DFT results

SrCa3O4 (space group Pm-3m)
functional: DFT (LDA)
energy of mixing ΔE_mix (reference states: SrO and CaO, both in space group Fm-3m): 46.95 meV per atom